First-principles data

r2SCAN-L predicts that lacunar spinel GaNb4S8 has a magnetic moment per formula unit of 0.50 μB. r²SCAN gives tetragonal PbMoO4 in I41/amd, #141 a magnetic moment per formula unit of 0.00 μB. r2SCAN+rVV10 predicts that rhombohedral YBiZrO5 in R3m, #160 has a magnetic moment per formula unit of 0.00 μB. r2SCAN+rVV10 predicts that orthorhombic Zn3SeS2 in Cmc21, #36 has a magnetic moment per formula unit of 0.00 μB. HSE gives FeSi-type RuSi a magnetic moment per formula unit of 0.00 μB. AM05+SOC gives tetragonal TiTaNiGa5 in P4/mmm, #123 (remark: another spin order may be lower) a magnetic moment per formula unit of 0.65 μB. r²SCAN gives tetragonal LaPt2B2C in I4/mmm, #139 a magnetic moment per formula unit of 0.00 μB. r²SCAN gives orthorhombic La2Rh3Al5 in Ibam, #72 a magnetic moment per formula unit of 0.00 μB.